## thallous chloroplatinate (Tl2PtCl6) (space group Fm-3m, cubic), (331) surface, top layer 2 Cl (out of TlCl3), then TlCl (out of TlCl3) and Pt
r²SCAN+rVV10 results
surface energy: 0.23 J/m2

## Ho4MgS7 (space group Cm, monoclinic), (31-1) surface
r²SCAN+rVV10 results
surface energy: 0.84 J/m2

## Pd2AuTe6 (space group P-31m), (10-10) surface, 12.3 Å film
PET-OMAD-S (machine-learned potential) results
surface energy: 0.74 J/m2

## ordered Mg0.5Cd0.5Te (space group R3m, rhombohedral), (11-20) surface
r²SCAN+rVV10 results
surface energy: 0.42 J/m2

## strontium orthoborate (Sr3(BO3)2) (space group R-3c, rhombohedral), (01-12) surface
r2SCAN meta-GGA results
surface energy: 0.79 J/m2

## Co4AlSi3 (space group R3), (3-1-21) surface
r2SCAN meta-GGA results
surface energy: 2.27 J/m2

## Ba5Al6O14 (space group Cmc2_1, orthorhombic), (001) surface
r2SCAN meta-GGA results
remark: may be polar
surface energy: 0.91 J/m2

## o-phosphoric anhydride, (100) surface
r2SCAN meta-GGA results
surface energy: 0.87 J/m2

## Lu2HfZrAuTl3 (space group P4mm, tetragonal), (111) surface
r2SCAN meta-GGA results
surface energy: 1.05 J/m2

## Mg8Cd2SeS9 (space group P3m1), (11-21) surface
r2SCAN meta-GGA results
surface energy: 0.63 J/m2

## LiPaO3 (space group Cmcm), (010) surface
r²SCAN+rVV10 results
surface energy: 0.56 J/m2

## NaGaSe2 (space group I4/mcm, tetragonal), (110) surface
r²SCAN+rVV10 results
surface energy: 0.31 J/m2